Computed values

| Compound | Symmetry | Case | Method | Remark | Result |
|---|---|---|---|---|---|
| monoclinic BaAg₂SiTe₃S | Cm | n-type carriers | r2SCAN + spin-orbit coupling | The undoped crystal's own electrons and holes change the coefficient by 10 μV/K or more up to 10¹⁸ per cm³ at 900 K, and the second set's often at heavier doping and lower temperature too. Those values hang on the gap, and on giving electrons and holes the same relaxation time. r2SCAN usually makes a gap too narrow. HSE06 gives these bands a gap of 1.28 eV | highest power factor over relaxation time (with a coefficient of at least 100 microvolt per K, 300 K) 3.9 ×10¹⁰ W/(m K² s); highest power factor over relaxation time (with a coefficient of at least 100 microvolt per K, 600 K) 16 ×10¹⁰ W/(m K² s) |
| rhombohedral CdIn₄P₄Se | R3m | n-type carriers | r2SCAN + spin-orbit coupling | - | highest power factor over relaxation time (300 K) 1.1 ×10¹⁰ W/(m K² s); highest power factor over relaxation time (600 K) 3.0 ×10¹⁰ W/(m K² s); highest power factor over relaxation time (900 K) 5.3 ×10¹⁰ W/(m K² s) |
| Na4B2O5 | C2/c | electrons | HSE06 + spin-orbit coupling | - | highest power factor over relaxation time (300 K) 3.0 ×10¹⁰ W/(m K² s); highest power factor over relaxation time (600 K) 8.5 ×10¹⁰ W/(m K² s); highest power factor over relaxation time (900 K) 15 ×10¹⁰ W/(m K² s) |
| trigonal BaHfV₂O₈ | P3̄m1 | n-type carriers | HSE06 + spin-orbit coupling | - | highest power factor over relaxation time (300 K) 8.0 ×10¹⁰ W/(m K² s); highest power factor over relaxation time (600 K) 22 ×10¹⁰ W/(m K² s); highest power factor over relaxation time (900 K) 32 ×10¹⁰ W/(m K² s) |
| orthorhombic Ba₃SrSi₂ | Pmc2₁ | n-type carriers | HSE06 + spin-orbit coupling | - | highest power factor over relaxation time (300 K) 3.9 ×10¹⁰ W/(m K² s); highest power factor over relaxation time (600 K) 12 ×10¹⁰ W/(m K² s); highest power factor over relaxation time (900 K) 22 ×10¹⁰ W/(m K² s) |
| orthorhombic Sr₂CaAsN | Imma | n-type carriers | HSE06 + spin-orbit coupling | - | highest power factor over relaxation time (300 K) 2.0 ×10¹⁰ W/(m K² s); highest power factor over relaxation time (600 K) 7.6 ×10¹⁰ W/(m K² s); highest power factor over relaxation time (900 K) 17 ×10¹⁰ W/(m K² s) |
| orthorhombic BiCuS₂ | Pnma | n-type carriers | HSE06 + spin-orbit coupling | - | highest power factor over relaxation time (300 K) 22 ×10¹⁰ W/(m K² s); highest power factor over relaxation time (600 K) 49 ×10¹⁰ W/(m K² s); highest power factor over relaxation time (900 K) 69 ×10¹⁰ W/(m K² s) |
| monoclinic Cu₂Nb₈O₂₁ | C2/m | positive charge carriers (holes) | r2SCAN + spin-orbit coupling | The undoped crystal's own electrons and holes change the coefficient by 10 μV/K or more up to 10¹⁸ per cm³ at 600 K and up to 10¹⁹ at 900 K, and the second set's often at heavier doping and lower temperature too. Those values, of which some even have their sign reversed, hang on the gap, and on giving electrons and holes the same relaxation time. r2SCAN usually makes a gap too narrow. HSE06 gives these bands a gap of 2.09 eV; The holes are so heavy that they may hop rather than move in bands, which the calculation assumes | highest power factor over relaxation time (300 K) 8.7 ×10¹⁰ W/(m K² s); highest power factor over relaxation time (600 K) 7.8 ×10¹⁰ W/(m K² s); highest power factor over relaxation time (900 K) 6.4 ×10¹⁰ W/(m K² s) |
| monoclinic CuGaOS | P2₁/c | n-type carriers | HSE06 + spin-orbit coupling | - | highest power factor over relaxation time (300 K) 1.9 ×10¹⁰ W/(m K² s); highest power factor over relaxation time (600 K) 5.4 ×10¹⁰ W/(m K² s); highest power factor over relaxation time (900 K) 9.7 ×10¹⁰ W/(m K² s) |
| orthorhombic BiVO₄ | - | n-type carriers | HSE06 + spin-orbit coupling | - | highest power factor over relaxation time (300 K) 23 ×10¹⁰ W/(m K² s); highest power factor over relaxation time (600 K) 44 ×10¹⁰ W/(m K² s); highest power factor over relaxation time (900 K) 53 ×10¹⁰ W/(m K² s) |
| monoclinic BiS₂ | P2₁ | n-type carriers | HSE06 + spin-orbit coupling | - | highest power factor over relaxation time (with a coefficient of at least 100 microvolt per K, 600 K) 15 ×10¹⁰ W/(m K² s) |
| Ti2O(PO4)2 | P-1 | holes | HSE06 + spin-orbit coupling | The holes are so heavy that they may hop rather than move in bands, which the calculation assumes | highest power factor over relaxation time (300 K) 3.7 ×10¹⁰ W/(m K² s); highest power factor over relaxation time (600 K) 3.3 ×10¹⁰ W/(m K² s); highest power factor over relaxation time (900 K) 4.5 ×10¹⁰ W/(m K² s) |
| tetragonal Rb₂HgO₂ | I4/mmm | n-type carriers | HSE06 + spin-orbit coupling | - | highest power factor over relaxation time (300 K) 18 ×10¹⁰ W/(m K² s); highest power factor over relaxation time (600 K) 38 ×10¹⁰ W/(m K² s); highest power factor over relaxation time (900 K) 59 ×10¹⁰ W/(m K² s) |
| alpha-SnS | Pnma | electrons | r2SCAN + spin-orbit coupling | The undoped crystal's own electrons and holes change the coefficient by 10 μV/K or more up to 10¹⁸ per cm³ at 600 K and up to 10¹⁹ at 900 K, and the second set's often at heavier doping and lower temperature too. Those values hang on the gap, and on giving electrons and holes the same relaxation time. r2SCAN usually makes a gap too narrow. HSE06 gives these bands a gap of 0.66 eV | highest power factor over relaxation time (300 K) 3.6 ×10¹⁰ W/(m K² s); highest power factor over relaxation time (600 K) 12 ×10¹⁰ W/(m K² s); highest power factor over relaxation time (900 K) 36 ×10¹⁰ W/(m K² s) |
| trigonal BiTeI | P3m1 | n-type carriers | HSE06 + spin-orbit coupling | - | highest power factor over relaxation time (300 K) 2.7 ×10¹⁰ W/(m K² s); highest power factor over relaxation time (600 K) 8.1 ×10¹⁰ W/(m K² s); highest power factor over relaxation time (900 K) 15 ×10¹⁰ W/(m K² s) |
| monoclinic Sr₂CaAl₂As₄ | C2/m | n-type carriers | r2SCAN + spin-orbit coupling | The undoped crystal's own electrons and holes change the coefficient by 10 μV/K or more up to 10¹⁸ per cm³ at 600 K and up to 10¹⁹ at 900 K, and the second set's often at heavier doping and lower temperature too. Those values hang on the gap, and on giving electrons and holes the same relaxation time. r2SCAN usually makes a gap too narrow. HSE06 gives these bands a gap of 0.78 eV | highest power factor over relaxation time (300 K) 5.9 ×10¹⁰ W/(m K² s); highest power factor over relaxation time (600 K) 19 ×10¹⁰ W/(m K² s); highest power factor over relaxation time (900 K) 37 ×10¹⁰ W/(m K² s) |
| orthorhombic GeO₂ | Ama2 | positive charge carriers (holes) | r2SCAN + spin-orbit coupling | The holes are so heavy that they may hop rather than move in bands, which the calculation assumes | highest power factor over relaxation time (600 K) 9.2 ×10¹⁰ W/(m K² s); highest power factor over relaxation time (900 K) 9.1 ×10¹⁰ W/(m K² s) |
| tetragonal ZrGeO₄ | I4₁/amd | n-type carriers | r2SCAN + spin-orbit coupling | - | highest power factor over relaxation time (with a coefficient of at least 100 microvolt per K, 300 K) 3.5 ×10¹⁰ W/(m K² s) |
| monoclinic Ag₂HgSnSe₂S₂ | C2 | positive charge carriers (holes) | r2SCAN + spin-orbit coupling | The undoped crystal's own electrons and holes change the coefficient by 10 μV/K or more up to 10¹⁸ per cm³ at 300 K, up to 10¹⁹ at 600 K and up to 10²⁰ at 900 K, and the second set's often at heavier doping and lower temperature too. Those values, of which some even have their sign reversed, hang on the gap, and on giving electrons and holes the same relaxation time. r2SCAN usually makes a gap too narrow. HSE06 gives these bands a gap of 0.74 eV | highest power factor over relaxation time (with a coefficient of at least 100 microvolt per K, 300 K) 13 ×10¹⁰ W/(m K² s) |
| orthorhombic Ca₂Pd₂Ge | Fdd2 | positive charge carriers (holes) | r2SCAN + spin-orbit coupling | The undoped crystal's own electrons and holes change the coefficient by 10 μV/K or more up to 10²⁰ per cm³ at 300 K, up to 10²¹ at 600 K and up to 10²¹ at 900 K, and the second set's often at heavier doping and lower temperature too. Those values, of which some even have their sign reversed, hang on the overlap, and on giving electrons and holes the same relaxation time. HSE06 gives these bands no gap | highest power factor over relaxation time (300 K) 3.5 ×10¹⁰ W/(m K² s); highest power factor over relaxation time (600 K) 8.1 ×10¹⁰ W/(m K² s); highest power factor over relaxation time (900 K) 6.9 ×10¹⁰ W/(m K² s) |
| monoclinic YInS₃ | P2₁/m | n-type carriers | HSE06 + spin-orbit coupling | - | highest power factor over relaxation time (300 K) 5.0 ×10¹⁰ W/(m K² s); highest power factor over relaxation time (600 K) 14 ×10¹⁰ W/(m K² s); highest power factor over relaxation time (900 K) 25 ×10¹⁰ W/(m K² s) |
| MgTiIrGa | F-43m | holes | r2SCAN + spin-orbit coupling | The undoped crystal's own electrons and holes change the coefficient by 10 μV/K or more up to 10¹⁸ per cm³ at 900 K, and the second set's often at heavier doping and lower temperature too. Those values hang on the gap, and on giving electrons and holes the same relaxation time. HSE06 gives these bands a gap of 1.49 eV | highest power factor over relaxation time (300 K) 20 ×10¹⁰ W/(m K² s); highest power factor over relaxation time (600 K) 69 ×10¹⁰ W/(m K² s); highest power factor over relaxation time (900 K) 110 ×10¹⁰ W/(m K² s) |
| orthorhombic TlAlSiO₄ | Pnma | n-type carriers | HSE06 + spin-orbit coupling | - | highest power factor over relaxation time (300 K) 3.1 ×10¹⁰ W/(m K² s); highest power factor over relaxation time (600 K) 8.4 ×10¹⁰ W/(m K² s); highest power factor over relaxation time (900 K) 15 ×10¹⁰ W/(m K² s) |
| tetragonal Na₄SnS₄ | P4̄2₁c | n-type carriers | r2SCAN + spin-orbit coupling | - | highest power factor over relaxation time (300 K) 2.4 ×10¹⁰ W/(m K² s); highest power factor over relaxation time (600 K) 6.2 ×10¹⁰ W/(m K² s); highest power factor over relaxation time (900 K) 10 ×10¹⁰ W/(m K² s) |